First-principles data

Calculations on a (10-11) slab of YCr6Ge6 (P6/mmm) (11.6 Å film) with PBEsol yield a density of states within about 0.2 eV of the Fermi level of 0.792 states/eV per atom. With HISS, we obtain for fcc aluminum a density of states within about 0.2 eV of the Fermi level of 0.334 states/eV per atom and a mean Fermi velocity of 16.45 10⁵ m/s. With LDA+SOC, we obtain for La2Pd4GaAl3 (P-4m2) a density of states within about 0.2 eV of the Fermi level of 0.673 states/eV per atom. Calculations on Cu2Al3 (P-3m1) with HSE12 yield a density of states within about 0.2 eV of the Fermi level of 0.166 states/eV per atom. With rMS-RPBEl, we obtain for a sheet of Ni3GaTe2 a density of states within about 0.2 eV of the Fermi level of 0.570 states/eV per atom. Calculations on PtCu2Al4 (Cmmm) with rSCAN yield a density of states within about 0.2 eV of the Fermi level of 0.178 states/eV per atom. Calculations on TiIn2AlO6 (R3) (-2% biaxial strain in the (0001) plane) with r2SCAN yield a density of states within about 0.2 eV of the Fermi level of 0.451 states/eV per atom, a spin polarisation near the Fermi level of 95.67 %, a largest spin moment on one atom of 0.803 μB, an energy relative to the unstrained cell of 11.77 meV/atom and a mean in-plane stress, positive in tension of -8.326 GPa. With HSE06, we obtain for a (110) slab of HfZr2CN2 (I4/mmm) (11.4 Å film) a density of states within about 0.2 eV of the Fermi level of 0.210 states/eV per atom. With PBEsol, we obtain for Cr3SiP (Cmcm) a density of states within about 0.2 eV of the Fermi level of 1.042 states/eV per atom. Calculations on Al2B3N3P2 (R3m) with LAK yield a density of states within about 0.2 eV of the Fermi level of 0.119 states/eV per atom. Calculations on TiReS3Se (P3m1) with LDA yield a density of states within about 0.2 eV of the Fermi level of 0.835 states/eV per atom and a largest spin moment on one atom of 0.000 μB. Calculations on TiScBr6 (R-3) (on the lattice of TiGaBr6) with PBEsol yield a density of states within about 0.2 eV of the Fermi level of 0.681 states/eV per atom, a spin polarisation near the Fermi level of 99.97 % and a largest spin moment on one atom of 0.846 μB. With r²SCAN+D3(BJ), we obtain for Ta4NbW (C2/m) (+0.8% biaxial strain in the (010) plane) a density of states within about 0.2 eV of the Fermi level of 1.096 states/eV per atom, an energy relative to the unstrained cell of 2.180 meV/atom and a mean in-plane stress, positive in tension of 2.481 GPa. Calculations on Y4BiS3 (I4/mmm) with r2SCAN yield a density of states within about 0.2 eV of the Fermi level of 0.422 states/eV per atom, a shear modulus (Hill average) of 42.85 GPa, a Young's modulus (Hill average) of 109.6 GPa, an elastic constant C11 of 195.0 GPa, an elastic constant C12 of 23.31 GPa and an elastic constant C13 of 23.72 GPa.